Simulation summary

- Ba3CoSb2O9 in P6_3/mmc, #194: HSE ion-clamped dielectric constant 3.81, refractive index n 1.95, Δn 0.033, optical reflectivity at photon energies below E_g 0.104, electronic polarizability α_e 25.0 Å³ per formula unit
- CaAl2As2O7 in R32, #155: HSE ion-clamped dielectric constant 2.93, refractive index n 1.71, Δn 0.105, optical reflectivity at photon energies below E_g 0.069, electronic polarizability α_e 16.2 Å³ per formula unit
- InVF3 in Pm-3m: HSE ion-clamped dielectric constant 3.55, refractive index n 1.88, Δn 0.000, optical reflectivity at photon energies below E_g 0.094, electronic polarizability α_e 8.05 Å³ per formula unit
- Fe2HfF8 in I-42m, #121: r2SCAN+U and HSE06 ion-clamped dielectric constant 2.48, ε_0 − ε_∞ 7.96, refractive index n 1.57, Δn 0.008, optical reflectivity at photon energies below E_g 0.050, electronic polarizability α_e 10.2 Å³ per formula unit